Computed values

Ir-Co-Ni compound IrCo2Ni (Pmmm, orthorhombic) by MACE-MPA-0 (machine-learned potential) (remark: not the ground state) -> cell volume V 48.10 Å³, number of formula units Z 1
RaMn2O(PO4)2 (C2, monoclinic) by r2SCAN+U -> unit cell volume (Z = 2) 385.0 Å³
Cs2NbO4H (Cmc21, orthorhombic) by r²SCAN -> unit cell volume 774.7 Å³, number of atoms in the cell 32
lanthanum europium nickel oxide (LaEuNi2O6) (P4/mmm, tetragonal) by GGA-PBEsol -> unit cell volume 106.1 Å³, number of atoms in the cell 10, volume per atom 10.61 Å³
ZnGeAsP (I212121, orthorhombic) by PET-MAD-S 1.6 (machine-learned potential) -> cell volume V 340.1 Å³, number of atoms in the cell 16, volume per atom 21.26 Å³
Pb2SSe (R-3m, rhombohedral) by MACE-MPA-0 (machine-learned potential) -> volume of the conventional unit cell (hexagonal axes) 344.6 Å³, number of formula units Z 3, volume per atom 28.72 Å³
BiSb3Se2Te4 (Pm, monoclinic) by HSE06+D3 -> cell volume 309.7 Å³, number of atoms in the cell 10
manganese magnesium fluoride (Mn2MgF6) (P-3m1, trigonal) by SevenNet-0 (machine-learned potential) (remark: not the ground state) -> volume of the conventional unit cell 103.1 Å³, number of atoms in the cell 9